First-principles data

DFT-r2SCAN run on Pt2SnSb in P-6m2 finished: total spin moment = 0.00 μB/formula unit
DFT-r2SCAN run on Pd2TiBO5 in P4/nmm finished: net moment = 0.00 μB/formula unit
DFT-r2SCAN run on NaAgBeSiS4 in I-4 finished: magnetic moment = 0.00 μB/formula unit
DFT-PBE run on CoSbO4 in I-4m2 (remark: doubtful; another spin order may be lower) finished: net moment per formula unit = 1.03 μB
DFT-r2SCAN run on Y7Ag3 in P6_3mc finished: net moment = 2.19 μB/formula unit
DFT-PBEsol run on Mn2Fe2Co10NiPd in I4/mmm (remark: another spin order may be lower) finished: net moment per formula unit = 21.43 μB
r2SCAN+U run on NaSr2LaFe2Os2O12 in P4/mmm finished: total magnetic moment = 0.00 μB per formula unit
DFT-PBEsol run on LiSc2CoC4 in Immm finished: total spin moment = 0.00 μB/formula unit